Simulation summary

Q: What does r2SCAN give for B3 Ni7 [P63mc, no. 186]?
A: The total magnetic moment per formula unit is 0.00 μB.